DFT-r2SCAN predicts that Al2 Ge1 P4 Sn1 (#42) has a cell volume (32 atoms) of 680.5 Å³ and a volume per atom of 21.27 Å³.
SevenNet-0 (machine-learned potential) predicts that Cu3 Ni1 Pt1 (#44) has a conventional cell volume of 124.2 Å³ and a number of atoms in the cell of 10.
DFT (LDA) predicts that RuAl3 (P63/mmc) has a cell volume V (Z = 2) of 119.5 Å³.
B3LYP gives Al16 Cu15 K1 S8 Se24 (#1) a volume of the unit cell of 1437 Å³, a number of formula units Z of 1 and a volume per atom of 22.46 Å³.
DFT-PBEsol gives Ca2Cu3Zn8Al6 (R-3m) a cell volume (hexagonal axes) of 888.6 Å³, a number of atoms in the cell of 57 and a volume per atom of 15.59 Å³.
DFT-r2SCAN predicts that Be2 N2 Th1 (#164) has a volume of the conventional unit cell (Z = 1) of 51.25 Å³.
SCAN gives quartz (silicon(IV) oxide) (#154) a cell volume (9 atoms) of 113.2 Å³.
GFN1-xTB (tight binding) predicts that Ge11 Si4 Sn1 (#6) has a unit-cell volume of 385.2 Å³, a number of formula units Z of 1 and a volume per atom of 24.07 Å³.
r2SCAN+rVV10 gives B6 N1 P5 (#189) a unit-cell volume (Z = 1) of 191.1 Å³.
SevenNet-0 (machine-learned potential) predicts that Mg1 Se2 Ti3 Zr3 (#189) has a unit cell volume of 167.6 Å³ and a number of atoms in the cell of 9.
DFT-r2SCAN predicts that Na4CdGe2Se6 (C2) has a volume of the conventional unit cell (Z = 2) of 643.5 Å³.
DFT-r2SCAN predicts that Ba2 Ce1 Lu1 O6 (#6) has a volume of the unit cell of 340.6 Å³ and a number of formula units Z of 2.
CHGNet 0.3.0+D3(BJ) (machine-learned potential) gives chalcopyrite CuInS2 (I-42d) a unit cell volume of 331.4 Å³, a number of atoms in the cell of 16 and a volume per atom of 20.71 Å³.
r2SCAN+U gives orthorhombic SrCuO2 a volume of the unit cell (Z = 4) of 228.3 Å³.
DFT-PBE gives B1 Si2 Ti6 (#189) a conventional cell volume (Z = 1) of 132.4 Å³ and a volume per atom of 14.71 Å³.
DFT-r2SCAN predicts that C1 N1 Ru1 V1 (#156) has a unit cell volume of 74.44 Å³ and a number of formula units Z of 2.
DFT-PBE predicts that InB2N3 (Cm) has a unit cell volume (Z = 2) of 132.6 Å³ and a volume per atom of 11.05 Å³.
DFT-PBEsol predicts that Ag2 Hg1 S2 Sn1 Te2 (#5) has a conventional cell volume of 446.6 Å³ and a number of atoms in the cell of 16.
HSE06+D3 gives O22 Pb18 Ti1 Zr1 (#79) a unit cell volume (84 atoms) of 1490 Å³.
PET-OMat-S (machine-learned potential) gives Ag1 Al2 I1 S3 (#8) a cell volume of 351.6 Å³ and a number of formula units Z of 2.
DFT-PBEsol predicts that Cu1 Ni1 Ta1 Zn1 (#216) has a cell volume of 207.9 Å³ and a number of formula units Z of 4.
WC gives GeBiGaTe4 (I-4m2) a conventional cell volume (Z = 2) of 421.7 Å³.
DFT (LDA) gives Al1 Lu2 Ni2 (#71) a conventional cell volume of 164.9 Å³, a number of formula units Z of 2 and a volume per atom of 16.49 Å³.
DFT-r2SCAN gives Zr3Ti2Ga3 (P63/mcm) a cell volume V (Z = 2) of 298.9 Å³.
DFT-PBE gives t-tellurium a conventional cell volume (3 atoms) of 105.3 Å³.
DFT-r2SCAN predicts that Be1 Cr1 La3 S7 (#173) has a conventional cell volume of 536.9 Å³, a number of formula units Z of 2 and a volume per atom of 22.37 Å³.
PBE+D3(BJ) gives Nb1 S4 W1 (#12) a cell volume V (24 atoms) of 432.2 Å³.
DFT-r2SCAN predicts that C3 In3 Nb2 Ti4 (#15) has a volume of the unit cell (Z = 4) of 733.9 Å³ and a volume per atom of 15.29 Å³.
optB88-vdW predicts that α-GeSe (Pnma) has a conventional cell volume (Z = 4) of 203.5 Å³.
r2SCANh gives Li3Mo4O5N3 (Cm) a volume of the conventional unit cell (30 atoms) of 302.7 Å³.
PET-OMat-S (machine-learned potential) gives Al3 Cu2 Sc1 (#191) a volume of the unit cell (6 atoms) of 95.60 Å³.
r2SCAN+rVV10 gives Br2 Cd1 I2 Pb1 (#12) a cell volume V (12 atoms) of 428.4 Å³ and a volume per atom of 35.70 Å³.